Crystal  Symmetry  Functional  Result
V3O4  I41md  r²SCAN  largest altermagnetic splitting 0.16 eV; mean altermagnetic splitting 0.031 eV
Fe₂BiSbO₆  Cm  r2SCAN+U  largest altermagnetic splitting 0.24 eV; mean altermagnetic splitting 0.064 eV; lead of the best altermagnetic order over the best other 8.4 meV per magnetic atom